When NaPd (Fd-3m) is calculated with GGA-PBEsol, the mean Fermi velocity is 4.465 10⁵ m/s, the Drude plasma energy (mean over directions) is 4.316 eV and the resistivity times mean free path, ρλ (mean over directions) is 14.84 10⁻¹⁶ Ω m².

We ran DFT-LDA on copper dialuminide (CuAl2) (P-3m1) (on the lattice of NiAl2) (remark: doubtful) and found that its mean Fermi velocity is 10.46 10⁵ m/s.

We ran r2SCAN meta-GGA on NiGa2 (P-3m1) (remark: doubtful) and found that its mean Fermi velocity is 6.529 10⁵ m/s.

When CsCl-type LiAg (Pm-3m) is calculated with r2SCAN meta-GGA (remark: doubtful), the mean Fermi velocity is 9.471 10⁵ m/s.

When ruthenium monoaluminide (RuAl) (P4/mmm) (on the lattice of RuIr) is calculated with GGA-PBEsol (remark: doubtful), the mean Fermi velocity is 4.561 10⁵ m/s.

We ran GGA-PBEsol on rock-salt lanthanum monoantimonide (-3% biaxial strain in the (001) plane) and found that its mean Fermi velocity is 4.884 10⁵ m/s, its Drude plasma energy (mean over directions) is 1.817 eV, its Drude plasma energy (in the basal plane) is 1.845 eV, its Drude plasma energy (along c) is 1.760 eV, its resistivity times mean free path, ρλ (mean over directions) is 79.36 10⁻¹⁶ Ω m² and its resistivity times mean free path, ρλ (in the basal plane) is 77.66 10⁻¹⁶ Ω m².

We ran GGA-PBEsol on Ru3Mo (Pm-3m) (remark: doubtful) and found that its mean Fermi velocity is 5.127 10⁵ m/s.

When L12 TiPd3 (Pm-3m) (+1.6% uniaxial strain along [001], other dimensions held) is calculated with DFT-LDA, the mean Fermi velocity is 2.548 10⁵ m/s, the energy relative to the unstrained cell is 3.523 meV/atom and the uniaxial stress, positive in tension is 5.042 GPa.

We ran GGA-PBEsol on Au3Pd (Pm-3m) (on the lattice of Au3Cu) and found that its mean Fermi velocity is 9.795 10⁵ m/s, its Drude plasma energy (mean over directions) is 7.484 eV and its resistivity times mean free path, ρλ (mean over directions) is 9.235 10⁻¹⁶ Ω m².

When LiPt (P-6m2) is calculated with PBE+SOC, the mean Fermi velocity is 8.051 10⁵ m/s.

When D022 TaAl3 (I4/mmm) is calculated with GGA-PBEsol, the mean Fermi velocity is 3.540 10⁵ m/s.

When Au2CuAl (I-4m2) is calculated with DFT-LDA (remark: doubtful), the mean Fermi velocity is 9.860 10⁵ m/s.

We ran r2SCAN meta-GGA on hcp Mg (P63/mmc) (remark: doubtful) and found that its mean Fermi velocity is 9.238 10⁵ m/s.

We ran DFT-LDA on alpha-ditantalum carbide (P-3m1) (at 3 GPa) (remark: doubtful) and found that its mean Fermi velocity is 4.019 10⁵ m/s.

We ran PBE+SOC on ZnCu (P6_3/mmc) (remark: doubtful) and found that its mean Fermi velocity is 9.810 10⁵ m/s.

We ran GGA-PBEsol on TiFe (Pm-3m) (on the lattice of TiRu) and found that its mean Fermi velocity is 3.720 10⁵ m/s and its largest spin moment on one atom is 0.000 μB.

We ran GGA-PBE on Ag2CuSn (I-4m2) (remark: doubtful) and found that its mean Fermi velocity is 9.006 10⁵ m/s.

When Au2CuIn (P-6m2) is calculated with r²SCAN+D3(BJ) (remark: doubtful), the mean Fermi velocity is 10.01 10⁵ m/s.

When epsilon-titanium(II) hydride is calculated with DFT-LDA (remark: doubtful), the mean Fermi velocity is 2.314 10⁵ m/s.

We ran GGA-PBEsol on NiCuAl2 (R3m) (on the lattice of AgCuAl2) (remark: doubtful) and found that its mean Fermi velocity is 4.822 10⁵ m/s.

When AgMo (P4/nmm) is calculated with GGA-PBEsol (remark: doubtful), the mean Fermi velocity is 4.101 10⁵ m/s.

When Pt3Cu (Pm-3m) (on the lattice of Au3Cu) is calculated with GGA-PBE, the mean Fermi velocity is 3.306 10⁵ m/s.

When RuPtAgTa (F-43m) is calculated with AM05, the mean Fermi velocity is 4.745 10⁵ m/s.

When TiNbMo2 (Fm-3m) is calculated with GGA-PBEsol, the mean Fermi velocity is 5.126 10⁵ m/s, the shear modulus (Hill average) is 47.02 GPa, the Young's modulus (Hill average) is 131.2 GPa, the elastic constant C11 is 307.6 GPa, the elastic constant C12 is 157.4 GPa and the elastic constant C44 is 34.06 GPa.

When α-Zr (P63/mmc) (+2.4% uniaxial strain along [11-20], other dimensions held) is calculated with r2SCAN meta-GGA (remark: doubtful), the mean Fermi velocity is 3.405 10⁵ m/s.

When AuCu3-type YIn3 (at 8 GPa) is calculated with r2SCAN meta-GGA (remark: doubtful), the mean Fermi velocity is 6.843 10⁵ m/s.

When NiPtCu2 (I4/mmm) is calculated with optB88-vdW, the mean Fermi velocity is 3.137 10⁵ m/s.

When TiCoCu2 (P4mm) is calculated with r2SCAN meta-GGA, the mean Fermi velocity is 2.982 10⁵ m/s, the Drude plasma energy (mean over directions) is 3.570 eV, the Drude plasma energy (in the basal plane) is 4.161 eV, the Drude plasma energy (along c) is 1.901 eV, the resistivity times mean free path, ρλ (mean over directions) is 15.17 10⁻¹⁶ Ω m² and the resistivity times mean free path, ρλ (in the basal plane) is 11.20 10⁻¹⁶ Ω m².

We ran GGA-PBE on L12 Ag3In and found that its mean Fermi velocity is 12.23 10⁵ m/s.

We ran GGA-PBE on B19 MoPt and found that its mean Fermi velocity is 3.600 10⁵ m/s.

When NiAs-type nickel monoantimonide (at 10 GPa) is calculated with GGA-PBE (remark: doubtful), the mean Fermi velocity is 6.743 10⁵ m/s.

When B2 CoAl (Pm-3m) is calculated with optB88-vdW (remark: doubtful), the mean Fermi velocity is 2.862 10⁵ m/s.